DFT results

| formula | space group | system | theory | remark | ΔH_f (E_F = E_VBM + E_g/2) [eV] |
|---|---|---|---|---|---|
| GaZnCuSe3 | Cm | point defect F_Se, site 2a at 0.5 0 0.76, in the growth that favours it most | r2SCAN with HSE06 band edges | - | 1.53 |
| beta-HfSrS3 | - | point defect Sr_Hf, in the growth that favours it most | r2SCAN with HSE06 band edges | further charges may be stable | 1.66 |
| Ba2Hf3O8 | C2/m | Ba vacancy, in the growth that favours it most | r2SCAN with HSE06 band edges | - | 0.80 |
| PtS | P42/mmc | point defect Cl_S, in the growth that favours it most | r2SCAN with HSE06 band edges | further charges may be stable | 1.49 |
| wurtz-stannite SnCdLi2S4 | - | point defect v_Li, in the growth that favours it most | r2SCAN with HSE06 band edges | further charges may be stable | 0.94 |
| SnMgCu2Se4 | I-4 | point defect Mg_Cu, site 2c at 0 0.5 0.25, in the growth that favours it most | r2SCAN with HSE06 band edges | - | 0.23 |
| HgNa4P2 | R-3m | point defect v_P, in the growth that favours it most | r2SCAN+rVV10 with HSE06 band edges | - | 1.01 |
| UTm6O12 | R-3 | point defect N_O, site 18f at 0.03 0.2 0.89, in the growth that favours it most | r2SCAN with HSE06 band edges | further charges may be stable | 2.93 |